Calculated properties

formula  space group  functional  result
Au₂RhSn₄  C2/m, monoclinic  DFT-r2SCAN  unit-cell volume 315.6 Å³; number of atoms in the cell 14
Cd₆HgSeTe₆  R3m, rhombohedral  DFT-PBEsol  unit-cell volume (hexagonal axes, 42 atoms) 1401 Å³; volume per atom 33.36 Å³
CdCu₂S₂SnTe₂  Fmm2, orthorhombic  BEEF-vdW  unit-cell volume (Z = 4) 862.1 Å³
AgCr₂Li₃O₆  C2/m, monoclinic  PBE+U  unit-cell volume 237.8 Å³; number of atoms in the cell 24; volume per atom 9.910 Å³
PbS₂Sn  Imma, orthorhombic  DFT-PBEsol  unit-cell volume 789.5 Å³; number of formula units Z 8
Au2Cu2InSn  I4mm  DFT-PBEsol  unit-cell volume 211.1 Å³; number of formula units Z 2; volume per atom 17.59 Å³
Au₂Nb₂V  I4/mmm, tetragonal  BLYP  unit-cell volume 179.2 Å³; number of atoms in the cell 10
Br₄InKTl₂  P2/m, monoclinic  DFT-r2SCAN  unit-cell volume (8 atoms) 294.5 Å³; volume per atom 36.81 Å³
Zr3NiN  Cmcm  PET-OMat-S (machine-learned potential)  unit-cell volume 326.4 Å³; number of formula units Z 4
ReS₈TiV₂  Pmm2, orthorhombic  rVV10  unit-cell volume 218.9 Å³; number of formula units Z 1
AgAu₃Sb₄Sr₂  P4̄m2, tetragonal  r2SCAN+rVV10  unit-cell volume (10 atoms) 254.6 Å³; volume per atom 25.46 Å³
O₅PV  C2/m, monoclinic  DFT-r2SCAN  unit-cell volume 802.5 Å³; number of atoms in the cell 56
Nd(SO4)(OH)  P21/c  DFT-r2SCAN  unit-cell volume (32 atoms) 368.0 Å³; volume per atom 11.50 Å³
MoAs2  C2/m  PET-MAD-S 1.6 (machine-learned potential)  unit-cell volume 206.2 Å³; number of formula units Z 4
I₃Rb  Pnma, orthorhombic  DFT-PBEsol  unit-cell volume (Z = 4) 683.1 Å³
AsBiCd₂Sb₂Sn₂  C2, monoclinic  HSE12s  unit-cell volume (16 atoms) 541.2 Å³
Sb2SiSe5  P-1  HSE06+D3  unit-cell volume 441.4 Å³; number of atoms in the cell 16; volume per atom 27.59 Å³
INbP  P6̄m2, hexagonal  PBE+D3(BJ)  unit-cell volume (Z = 4) 269.5 Å³
C₂GaNb  P3m1, trigonal  PET-OMAD-S (machine-learned potential)  unit-cell volume 160.3 Å³; number of atoms in the cell 12
beta-B₄BaO₇  -  DFT-r2SCAN  unit-cell volume 426.7 Å³; number of atoms in the cell 48
Ge₂LaRu₂  I4/mmm, tetragonal  DFT-PBEsol  unit-cell volume (10 atoms) 183.1 Å³; volume per atom 18.31 Å³
CoGeN₂  P6₃/mmc, hexagonal  DFT (LDA)  unit-cell volume (Z = 2) 79.07 Å³; volume per atom 9.884 Å³
HfIn₅Lu₂  Cmmm, orthorhombic  DFT-HSE06  unit-cell volume 378.9 Å³; number of atoms in the cell 16
GeLiSbSe₃  P3m1, trigonal  DFT-r2SCAN  unit-cell volume 139.4 Å³; number of atoms in the cell 6
MgCdTe2  R3m  DFT-PBEsol  unit-cell volume (hexagonal axes, 12 atoms) 405.5 Å³
Al₂Se₂Te  I4₁md, tetragonal  PET-OMat-S (machine-learned potential)  unit-cell volume (20 atoms) 595.5 Å³
AlAu₂CoO₄  P3̄m1, trigonal  DFT-r2SCAN  unit-cell volume 88.32 Å³; number of atoms in the cell 8
Fe₅GeY₃  Imma, orthorhombic  DFT-PBE  unit-cell volume 638.3 Å³; number of formula units Z 4
AuInTe₂  P3m1, trigonal  DFT-PBEsol  unit-cell volume (Z = 1) 133.8 Å³
Cl₂H₂O₄Se  Cm, monoclinic  r2SCAN+D4  unit-cell volume 279.4 Å³; number of atoms in the cell 18; volume per atom 15.52 Å³
chalcopyrite MgN₂Si  I4̄2d, tetragonal  DFT-PBE  unit-cell volume 173.0 Å³; number of atoms in the cell 16
GaInTe₂  R3̄m, rhombohedral  PET-OMAD-S (machine-learned potential)  unit-cell volume (hexagonal axes) 320.5 Å³; number of atoms in the cell 12; volume per atom 26.71 Å³